r2SCAN run on tetragonal K2ZnTe2 (P-4m2) finished: total magnetic moment = 0.00 μB per formula unit
rev-vdW-DF2 run on tetragonal InAlTe2 (I4/mcm) finished: total magnetic moment = 0.00 μB per formula unit
HSE06 run on orthorhombic Ge2ON2 (Cmc21) finished: total magnetic moment = 0.00 μB per formula unit
r2SCAN run on orthorhombic CaLu2O4 (Pnma) finished: total magnetic moment = 0.00 μB per formula unit
r2SCANh run on delafossite CuScO2 (R-3m) finished: total magnetic moment = 0.00 μB per formula unit
r2SCAN+rVV10 run on rhombohedral Ca2YN2 (R-3m) finished: total magnetic moment = 0.00 μB per formula unit
PBE run on tetragonal MnNi6Al (P4/mmm) finished: total magnetic moment = 5.24 μB per formula unit
r2SCAN run on orthorhombic YPtZn2 (Pmma) finished: total magnetic moment = 0.00 μB per formula unit
r2SCAN+rVV10 run on SnGe4Te5 (R3m) finished: total magnetic moment = 0.00 μB per formula unit
r2SCAN run on monoclinic LiVAs2O7 (P21) (remark: another spin order may be lower) finished: total magnetic moment = 2.00 μB per formula unit
optB86b-vdW run on orthorhombic Hf2Mn2N (Cmmm) (remark: another spin order may be lower) finished: total magnetic moment = 3.99 μB per formula unit
PBE+U run on hexagonal CsNiP3O9 (P-6c2) (remark: another spin order may be lower) finished: total magnetic moment = 2.00 μB per formula unit
r2SCAN run on hexagonal Cr2Co3Ir3 (P-6m2) finished: total magnetic moment = 1.34 μB per formula unit
LAK run on VZrCrRu (P4mm) (remark: doubtful; another spin order may be lower) finished: total magnetic moment = 0.69 μB per formula unit
AM05 run on covellite CuS (P63/mmc) finished: total magnetic moment = 0.00 μB per formula unit
r2SCAN run on hexagonal NbOs3B2 (P6/mmm) finished: total magnetic moment = 0.00 μB per formula unit
vdW-DF-cx run on monoclinic MnB4 (P21/c) finished: total magnetic moment = 0.00 μB per formula unit
vdW-DF2 run on Fe6Mn2Co (R-3) (remark: another spin order may be lower) finished: total magnetic moment = 17.27 μB per formula unit
r2SCAN run on monoclinic Mn2OsO6 (C2) (remark: the magnetic order is undecided) finished: total magnetic moment = 0.00 μB per formula unit
PBE run on cubic Fe2ZrO4 (Fd-3m) (remark: another spin order may be lower) finished: total magnetic moment = 8.00 μB per formula unit
r2SCAN run on hexagonal MnAl6Pb2 (P-62m) (remark: another spin order may be lower) finished: total magnetic moment = 1.08 μB per formula unit
r2SCAN+rVV10 run on monoclinic NaCa6LaCd7As6Se6 (Pm) finished: total magnetic moment = 0.00 μB per formula unit
PBE run on Fe6Co (C2/m) finished: total magnetic moment = 16.19 μB per formula unit
r2SCAN+rVV10 run on Nb4KrF22 (P-1) finished: total magnetic moment = 0.00 μB per formula unit
rVV10 run on rhombohedral Ta3MnS8 (R-3m) (remark: another spin order may be lower) finished: total magnetic moment = 1.99 μB per formula unit
r2SCAN run on NaHg4As3 (R-3m) finished: total magnetic moment = 0.00 μB per formula unit
r2SCAN run on Ti4CuN2 (R-3m) (remark: the magnetic order is undecided) finished: total magnetic moment = 0.83 μB per formula unit
r2SCAN run on orthorhombic VFeSi (Pnma) finished: total magnetic moment = 0.00 μB per formula unit
r2SCAN+rVV10 run on orthorhombic Rb2U2S5 (Cmce) finished: total magnetic moment = 0.00 μB per formula unit
r2SCAN+rVV10 run on tetragonal TlHgBr3 (P4/mmm) finished: total magnetic moment = 0.00 μB per formula unit
r2SCAN+rVV10 run on hexagonal Rb5PdAs2 (P63/mmc) finished: total magnetic moment = 0.00 μB per formula unit
r2SCAN run on tetragonal CuMn2InTe4 (I-42m) finished: total magnetic moment = 0.00 μB per formula unit